r²SCAN run on MgBeH4 in I-4 finished: cell volume V = 132.7 Å³, number of formula units Z = 2
PET-OMAD-S (machine-learned potential) run on CaHfH6 in C2/m finished: cell volume V = 122.8 Å³, number of atoms in the cell = 16, volume per atom = 7.673 Å³
r²SCAN run on Ca2TiO4 in P2_1/c finished: cell volume V (Z = 2) = 173.6 Å³
vdW-DF2 run on body-centered tetragonal ZnO finished: cell volume V = 108.5 Å³, number of formula units Z = 4
PBEsol+U run on CaMnF6 in Fm-3m finished: cell volume V = 531.4 Å³, number of atoms in the cell = 32
PBEsol run on WC-type CrC finished: cell volume V = 16.09 Å³, number of formula units Z = 1, volume per atom = 8.047 Å³
r²SCAN run on MnBO3 in C2/c finished: cell volume V = 180.8 Å³, number of formula units Z = 4
GFN1-xTB (tight binding) run on WMoSe4 in P-3m1 finished: cell volume V = 231.9 Å³, number of formula units Z = 2, volume per atom = 19.33 Å³
r²SCAN run on ordered Ba1.5Sr0.5GaSbO6 in Pn-3m finished: cell volume V = 514.4 Å³, number of atoms in the cell = 40
PET-OMat-S (machine-learned potential) run on TiTaW2Co12 in Amm2 finished: cell volume V = 372.7 Å³, number of formula units Z = 2
r²SCAN+rVV10 run on beta-ZrNCl finished: cell volume V (hexagonal axes) = 311.4 Å³, number of formula units Z = 6
r²SCAN+rVV10 run on TaOBrCl2 in C2/m finished: cell volume V (20 atoms) = 472.6 Å³, volume per atom = 23.63 Å³
PBEsol run on NbPt in P4/mmm finished: cell volume V (Z = 1) = 31.57 Å³
EAM (force field) run on Mg3Au in P-3c1 finished: cell volume V = 529.5 Å³, number of atoms in the cell = 24, volume per atom = 22.06 Å³
r²SCAN+rVV10 run on HfCoZn in Cmcm finished: cell volume V = 175.8 Å³, number of atoms in the cell = 12
r²SCAN+D3(BJ) run on BaMgAgGe2 in I-4m2 finished: cell volume V (Z = 2) = 231.5 Å³, volume per atom = 23.15 Å³
SevenNet-0 (machine-learned potential) run on FeAl2 in Fddd finished: cell volume V = 309.9 Å³, number of formula units Z = 8
PBEsol run on Ga2PAs in P3m1 finished: cell volume V = 174.2 Å³, number of formula units Z = 2
optB88-vdW run on YScNi2Ga10 in Pmmm finished: cell volume V (Z = 1) = 244.4 Å³
PET-OMat-S (machine-learned potential) run on Mg2ZrCu in I4/mmm finished: cell volume V (Z = 4) = 308.0 Å³
r²SCAN+rVV10 run on CaGe3Se4 in R3m finished: cell volume V (hexagonal axes) = 579.8 Å³, number of formula units Z = 3
PBEsol run on ordered ZrZnAl1.5In0.5 in Fmmm finished: cell volume V = 551.7 Å³, number of atoms in the cell = 32
PBEsol run on HgZn3SeTe3 in Amm2 finished: cell volume V (16 atoms) = 450.0 Å³, volume per atom = 28.13 Å³
PBEsol run on ordered KTa0.5Nb0.5O3 in Pm finished: cell volume V (10 atoms) = 127.3 Å³, volume per atom = 12.73 Å³
r²SCAN run on HgV2TeO8 in P2_1/c finished: cell volume V (Z = 4) = 746.4 Å³, volume per atom = 15.55 Å³
LDA run on CsAgCl2 in P4/nmm finished: cell volume V (8 atoms) = 226.0 Å³, volume per atom = 28.25 Å³
PBE+D3 run on GaAlN2 in P3m1 finished: cell volume V = 45.14 Å³, number of formula units Z = 1, volume per atom = 11.29 Å³
PBEsol run on Cs2ThI4Br2 in I4/mmm finished: cell volume V (Z = 2) = 794.0 Å³
r²SCAN+U+rVV10 run on CuMg5O6 in C2/m finished: cell volume V (Z = 2) = 222.5 Å³, volume per atom = 9.270 Å³
PBEsol run on Nb2ZnN in P6_3/mmc finished: cell volume V = 111.4 Å³, number of formula units Z = 2
PBEsol run on RbN3 in P4/mmm finished: cell volume V (4 atoms) = 76.81 Å³
GFN1-xTB (tight binding) run on Ga3Al2As4P in Cm finished: cell volume V = 455.1 Å³, number of atoms in the cell = 20